Simulation summary

r²SCAN run on Hf5Te4 (I4/m) finished: calculated band-gap energy = 0.00 eV
r²SCAN run on HfCrAs2 (P-3m1) finished: Fermi-level density of states = 0.35 per eV per atom
HSE run on Cd7S6Cl2 (P-4m2) finished: calculated smallest valence-to-conduction band separation at the same k-point = 2.38 eV
PBEsol+SOC run on Pd3Tl2S2 (R-3m) finished: Drude plasma energy = 2.6 eV, root mean square electron velocity on the Fermi surface = 0.35 ×10⁶ m/s, ω_log = 9.6 meV, ħω̄_2 = 16 meV, product λ⟨ω²⟩ of electron-phonon coupling strength and mean-square phonon energy = 94 meV², λ-weighted median phonon energy = 9.1 meV